Computed values

In3Ru [P4_2/mnm] | DFT (r2SCAN) | unit cell volume (16 atoms) 361.1 Å³ | volume per atom 22.57 Å³
C3Mo2ScTi [Cm] | DFT (r2SCAN) | unit cell volume (Z = 2) 170.5 Å³
ordered Sn0.4Si0.3Ge0.3 [Cm] | r2SCANh | unit cell volume (20 atoms) 522.1 Å³ | volume per atom 26.10 Å³
VW [Fd-3m] | hybrid DFT (HSE06) | unit cell volume (16 atoms) 231.0 Å³
Ga7Sr8 [P2_13] | DFT (r2SCAN) | unit cell volume 1925 Å³ | number of atoms in the cell 60
CuMgO2 [I4_1/amd] | DFT (r2SCAN) | unit cell volume (32 atoms) 310.7 Å³
HgSeTe2Zn2 [I-4m2] | PET-OMAD-S (machine-learned potential) | unit cell volume 336.7 Å³ | number of atoms in the cell 12
ZrOsSn [P-62m] | DFT-PBEsol | unit cell volume (Z = 3) 170.4 Å³